ZrTiNb2N4 (space group Pmmm) | DFT-r2SCAN | unit cell volume: 86.13 Å³ | number of formula units Z: 1
CrTiS4 (space group C2/m) | r²SCAN+rVV10 | cell volume (12 atoms): 218.6 Å³
BaZnSi2O6 (space group C2/c) | DFT-r2SCAN | unit cell volume: 497.2 Å³ | number of formula units Z: 4 | volume per atom: 12.43 Å³
chalcopyrite cadmium germanium arsenide | DFT-PBE | unit cell volume: 421.6 Å³ | number of atoms in the cell: 16
SnSi2 (space group I-4m2) | DFT-PBE | unit-cell volume: 302.0 Å³ | number of atoms in the cell: 12
AuCu (space group Pmmn) | HSE12s (remark: doubtful: it relaxed to a cell whose proportions differ from the given one's by over 8%) | unit cell volume (Z = 2): 60.33 Å³ | volume per atom: 15.08 Å³
Rb2WO3(SeO3) (space group Pnma) | DFT-HSE06 | conventional cell volume (40 atoms): 719.6 Å³
Rb2O6IBr (space group R3m) | DFT-r2SCAN | unit-cell volume (hexagonal axes): 554.1 Å³ | number of formula units Z: 3 | volume per atom: 18.47 Å³
Ti4VAl3 (space group I4/mmm) | DFT-PBEsol | conventional cell volume (Z = 2): 247.3 Å³
Y2MgZn (space group P4/mmm) | DFT-r2SCAN | unit cell volume: 99.80 Å³ | number of formula units Z: 1
MgBeSi2N4 (space group Pc) | r²SCAN+rVV10 | volume of the conventional unit cell: 150.7 Å³ | number of formula units Z: 2
Mg2BeN2 (space group I4/mmm) | DFT-PBEsol | conventional cell volume: 106.1 Å³ | number of atoms in the cell: 10 | volume per atom: 10.61 Å³
La2RhSe (space group R-3m) | DFT (LDA) | cell volume V (hexagonal axes): 312.0 Å³ | number of formula units Z: 3
Zr3S4Se2 (space group P-3m1) | rVV10 | unit cell volume (Z = 1): 216.4 Å³
PrLuSe3 (space group Cmcm) | PBE0 | cell volume: 527.8 Å³ | number of atoms in the cell: 20
lanthana (space group R-3c) | r²SCANh | unit-cell volume (hexagonal axes, Z = 6): 527.1 Å³